formula & space group & system & method & result \\
\hline
RbGd2CuS4 & Cmcm & (130) surface, ending in half a plane of Cu over Rb & r²SCAN & azimuthally averaged tensile surface stress 0.9 N/m \\
Fe5SiB2 & I4/mcm & - & revTPSS & ΔHf -0.4 eV atom⁻¹ \\
AgN2P & I-42d, No. 122 & n-type conduction & HSE06 + spin-orbit coupling & 300 K Seebeck coefficient when doped to 1e+18 carriers per cubic centimeter -402 uV/K; 300 K Seebeck coefficient when doped to 1e+19 carriers per cubic centimeter -211 uV/K; 300 K Seebeck coefficient when doped to 1e+20 carriers per cubic centimeter -68 uV/K \\
intermetallic Mg3Ti3In2 & Amm2, No. 38 & - & r²SCAN & intraband plasma frequency 2.43 eV; square root of the mean-square Fermi velocity 3.51 ×10⁵ m/s; interconnect figure of merit ρλ 32.5 ×10⁻¹⁶ Ω m²; minimum plasma frequency 2.03 eV; largest intraband plasma frequency 2.71 eV; ρλ product along the best axis 28.5 ×10⁻¹⁶ Ω m² \\